Calculated properties

YBi12O20 in I23, (100) surface, ending in 2 O over 2 Bi | r2SCAN | average surface stress (fxx + fyy)/2 (positive in tension) -0.1 N/m
orthorhombic lanthanum iridium germanide La2Ir3Ge5(010) surface in Ibam, #72, outermost layer Ge, subsurface Ir | r2SCAN | average surface stress (fxx + fyy)/2 (positive in tension) 1.4 N/m
VPd2 in Immm, (011) surface, ending in Pd over V | r2SCAN | average surface stress (fxx + fyy)/2 (positive in tension) 2.0 N/m
monoclinic calcium hafnium zirconium nitride Ca3HfZr2N6(100) surface in C2/m, #12, outermost layer N, subsurface CaZr, N, N and CaHf | r2SCAN | average surface stress (fxx + fyy)/2 (positive in tension) 2.2 N/m
Ba2FeSbS5 in Pnma, (011) surface, ending in BaS over SbS2 | r2SCAN+rVV10 | average surface stress (fxx + fyy)/2 (positive in tension) 0.1 N/m
tetragonal calcium palladium silicide CaPd2Si2(103) surface in I4/mmm, #139, outermost layer Pd, subsurface Si | r2SCAN | average surface stress (fxx + fyy)/2 (positive in tension) 0.3 N/m
cubic intermetallic Cr3Ir(110) surface in Pm-3n, #223, outermost layer a half layer of Cr, subsurface Cr and Ir | r2SCAN | average surface stress (fxx + fyy)/2 (positive in tension) -0.8 N/m
hexagonal perovskite Nb4Ba5O15(0001) surface, outermost layer Ba, subsurface 3 O | r2SCAN | average surface stress (fxx + fyy)/2 (positive in tension) 0.0 N/m
DyNi2B2 in C2/c, (310) surface, ending in NiB2 over Dy | r2SCAN | average surface stress (fxx + fyy)/2 (positive in tension) 2.2 N/m
cubic intermetallic Zr2TiAl(111) surface in Fm-3m, #225, outermost layer a half layer of Ti, subsurface Zr | r2SCAN | average surface stress (fxx + fyy)/2 (positive in tension) 1.9 N/m
orthorhombic V2Te2O9(010) surface in Fdd2, #43, outermost layer O, subsurface O and V | r2SCAN | average surface stress (fxx + fyy)/2 (positive in tension) 0.9 N/m
monoclinic intermetallic Mn3Au11(20-1) surface in C2/m, #12, outermost layer a half layer of Au, subsurface a half layer of Au, a half layer of Au, Au, Au and Mn | r2SCAN | average surface stress (fxx + fyy)/2 (positive in tension) 1.4 N/m
monoclinic barium molybdenum oxide BaMo3O10(100) surface in P21/c, #14, outermost layer 2 O, subsurface O | r2SCAN | average surface stress (fxx + fyy)/2 (positive in tension) 0.3 N/m
Co2NbSn in Fm-3m, (100) surface, ending in half a plane of Co over NbSn | r2SCAN | average surface stress (fxx + fyy)/2 (positive in tension) 1.9 N/m
hexagonal intermetallic MgGa2(10-12) surface in P63/mmc, #194, outermost layer a half layer of Mg, subsurface Ga | r2SCAN | average surface stress (fxx + fyy)/2 (positive in tension) 0.9 N/m
Sr2RuO5 in Pnma, (100) surface, ending in 2 O over Sr (out of SrRu), O, Ru (out of SrRu) and SrO | r2SCAN | average surface stress (fxx + fyy)/2 (positive in tension) 0.7 N/m
CaBiO3 in P21/c, (010) surface, ending in O over O and CaO | r2SCAN | average surface stress (fxx + fyy)/2 (positive in tension) -0.2 N/m
Ca5Au2 in C2/c, (110) surface, ending in Ca over Au | r2SCAN | average surface stress (fxx + fyy)/2 (positive in tension) 0.3 N/m
orthorhombic potassium gold antimonide K2AuSb(100) surface in Cmcm, #63, outermost layer K, subsurface AuSb | r2SCAN+rVV10 | average surface stress (fxx + fyy)/2 (positive in tension) 0.4 N/m
monoclinic Ir2La6Te3Se(001) surface in C2/m, #12, outermost layer a half layer of Se, subsurface La | r2SCAN+rVV10 | average surface stress (fxx + fyy)/2 (positive in tension) 0.3 N/m
tetragonal cerium gallium chloride Ce3Ga4Cl(110) surface in I4/mcm, #140, outermost layer a half layer of Ce2Cl2, subsurface Ce | r2SCAN | average surface stress (fxx + fyy)/2 (positive in tension) 0.5 N/m
B19 TiAu in Pmma, (100) surface, ending in TiAu over TiAu | r2SCAN | average surface stress (fxx + fyy)/2 (positive in tension) 1.7 N/m
NiPt in C2/m, (100) surface, ending in Pt over Ni | r2SCAN | average surface stress (fxx + fyy)/2 (positive in tension) 3.0 N/m
tetragonal intermetallic TiWCu(101) surface in P4/nmm, #129, outermost layer WCu, subsurface Ti | r2SCAN | average surface stress (fxx + fyy)/2 (positive in tension) 2.3 N/m
tetragonal strontium cobalt gold nitride Sr2CoAuN(001) surface in P4/mmm, #123, outermost layer a half layer of CoAu, subsurface Sr2N | r2SCAN | average surface stress (fxx + fyy)/2 (positive in tension) 0.9 N/m
cubic vanadium iridium germanide VIrGe(100) surface in F-43m, #216, outermost layer a half layer of Ir, subsurface VGe | r2SCAN | average surface stress (fxx + fyy)/2 (positive in tension) 2.8 N/m
D03 Fe3Ge(110) surface, outermost layer Fe3Ge, subsurface Fe3Ge | r2SCAN | average surface stress (fxx + fyy)/2 (positive in tension) 2.0 N/m
RhIn2 in P4/mmm, (111) surface, ending in RhIn2 over RhIn2 | r2SCAN | average surface stress (fxx + fyy)/2 (positive in tension) 2.4 N/m
hexagonal europium copper arsenide EuCuAs(0001) surface in P63/mmc, #194, outermost layer a half layer of Eu, subsurface CuAs | r2SCAN | average surface stress (fxx + fyy)/2 (positive in tension) -0.1 N/m
monoclinic intermetallic NiIr(100) surface in C2/m, #12, outermost layer NiIr, subsurface NiIr | r2SCAN | average surface stress (fxx + fyy)/2 (positive in tension) 4.1 N/m
BaAuGa in P213, (100) surface, ending in Ga over Ba | r2SCAN | average surface stress (fxx + fyy)/2 (positive in tension) 0.4 N/m
rhombohedral rubidium ytterbium oxide RbYbO2(10-14) surface in R-3m, #166, outermost layer O, subsurface RbYb | r2SCAN | average surface stress (fxx + fyy)/2 (positive in tension) 1.2 N/m